AuRbI3 [C2/m] | rev-vdW-DF2 | volume of the unit cell 800.0 Å³ | number of formula units Z 4 | volume per atom 40.00 Å³
InSbGeTe4 [R3m] | rev-vdW-DF2 | volume of the unit cell (hexagonal axes, 21 atoms) 638.3 Å³
BaB12H12 [P31c] | r2SCAN meta-GGA | volume of the unit cell (50 atoms) 542.5 Å³
Ir3Ni [Pm-3m] | DFT-LDA | volume of the unit cell 52.30 Å³ | number of atoms in the cell 4
CuPt3 [R-3m] | r2SCAN meta-GGA | volume of the unit cell (hexagonal axes, 12 atoms) 173.8 Å³
Mo4Se6TeS [P1] | r2SCAN+D3(BJ) | volume of the unit cell (12 atoms) 259.3 Å³
Nb3Sn2S6 [P-62m] | r2SCAN meta-GGA | volume of the unit cell (Z = 2) 465.3 Å³
Hf3GeO8 [P-4m2] | DFT (PBEsol) | volume of the unit cell 127.6 Å³ | number of formula units Z 1
Ti9Al2Ni4O25 [P21/m] | r2SCAN meta-GGA | volume of the unit cell (Z = 2) 880.8 Å³
rock-salt GeSe [Fm-3m] | DFT-LDA | volume of the unit cell 168.1 Å³ | number of formula units Z 4
SnPd6Fe [Fm-3m] | r2SCAN meta-GGA | volume of the unit cell 487.7 Å³ | number of atoms in the cell 32
Ga4P2AsSb [I-4] | DFT-LDA | volume of the unit cell 351.9 Å³ | number of atoms in the cell 16
HfTiSn2Se8 [P-1] | r2SCAN+D3(BJ) | volume of the unit cell 305.4 Å³ | number of formula units Z 1
VTaO4 [I41md] | DFT (PBEsol) | volume of the unit cell (24 atoms) 260.9 Å³ | volume per atom 10.87 Å³
KN3 [R-3m] | r2SCAN meta-GGA | volume of the unit cell (hexagonal axes) 243.1 Å³ | number of atoms in the cell 12
VPO4·H2O [C2/c] | r2SCAN+rVV10 | volume of the unit cell 343.4 Å³ | number of formula units Z 4
InBP2 [P-4m2] | RPBE+D3 | volume of the unit cell (Z = 1) 71.52 Å³
B2 AgMg [Pm-3m] | MACE-MPA-0 (machine-learned potential) | volume of the unit cell (Z = 1) 36.99 Å³
Ag5Ba2AsSe5S [Cm] | r2SCAN meta-GGA | volume of the unit cell 697.4 Å³ | number of atoms in the cell 28
Y2Ag2Ga [Cmmm] | HSE06 hybrid DFT | volume of the unit cell 225.7 Å³ | number of formula units Z 2
Lu2PSe [R-3m] | r2SCAN+rVV10 | volume of the unit cell (hexagonal axes, Z = 3) 256.1 Å³ | volume per atom 21.34 Å³
Ir8V [I4/mmm] | MACE-MPA-0 (machine-learned potential) | volume of the unit cell (18 atoms) 257.6 Å³
SnBi2O5 [Cmc21] | HSE06 hybrid DFT | volume of the unit cell 522.7 Å³ | number of atoms in the cell 32
Nb2CuNaO6 [R3] | SevenNet-l3i5 (machine-learned potential) | volume of the unit cell (hexagonal axes) 359.0 Å³ | number of atoms in the cell 30